Calculated properties

HSE06 + spin-orbit coupling predicts that electron transport in NaPO₃NH₃ (P6₃, No. 173) has a S (300 K, doping 1e+18 cm⁻³) of -405 μV K⁻¹, a S (300 K, doping 1e+19 cm⁻³) of -214 μV K⁻¹ and a S (300 K, doping 1e+20 cm⁻³) of -69 μV K⁻¹.
r²SCAN predicts that chalcopyrite AlCuS₂ has an ω_LO,max of 492 cm-1.
HSE predicts that SiGe₅ (P-4m2, No. 115) has a theoretical band gap of 0.9 eV.
r²SCAN predicts that Ru₂SrBP (I4mm, No. 107) has a bulk modulus B of 95 GPa.